Computed values

CuAuAl2Te4 [I-4], at 300 K by r2SCAN+rVV10 -> κ<sub>lat</sub> 1.4 W/(m K), isotopically pure lattice thermal conductivity 1.4 W/(m K), κ<sub>lat</sub> (grain size 100 nm) 0.85 W/(m K), phonon thermal diffusivity 1.0 mm²/s, constant-volume heat capacity 1.38 MJ/(m³ K), C<sub>v</sub>-weighted anharmonic phonon linewidth as % of frequency 3.6
Y6Si2TeSe3 [C2/m] by HSE06 -> computed band-gap energy (incl. SOC) 0.00 eV